Simulation summary

| Crystal | Space group | Theory | Result |
|---|---|---|---|
| NiCuPb2 | P-3m1 | GAM | cell volume (Z = 1) 88.62 Å³ |
| Ga₂BSbAs₂ | P3m1, No. 156 | DFT (PBEsol) | unit cell volume (6 atoms) 126.2 Å³ |
| K₂PdSe₂ | Cmc2₁, No. 36 | MACE-MPA-0 (machine-learned potential) | volume of the conventional unit cell 579.1 Å³; number of atoms in the cell 20 |
| NbTiSi₄ | Amm2, No. 38 | DFT-LDA | cell volume (Z = 2) 168.4 Å³; volume per atom 14.03 Å³ |